First-principles data

We ran r²SCAN+U on InAlVF6 (P312) (at 300 K) and found that its median phonon group velocity (heat-carrying modes, minimum-κ direction) is 1.3 km/s and its median heat-carrier lifetime in the least thermally conductive direction is 3.2 ps.
When Y3Cu2Al (P4/mmm) is calculated with DFT-r2SCAN (remark: metallic, and in good metals electrons carry most of the heat), the Pugh's ductility index (B/G) is 1.90, the longitudinal speed of sound is 4.75 km/s, the transverse wave speed cT is 2.64 km/s, the Debye velocity is 2.94 km/s, the Debye temperature is 314 K and the glass limit of κ_lat is 0.72 W m⁻¹ K⁻¹.